Simulation summary

1. Mg4 Pt5 Y1 (space group P4/mmm): DFT (r2SCAN) electron occupation of the 4d subshell per yttrium atom 2.2, occupied Y 4d band centre relative to EF -3.28 eV, electron occupation of the 5d subshell per platinum atom 9.3, occupied Pt 5d band centre relative to EF -3.31 eV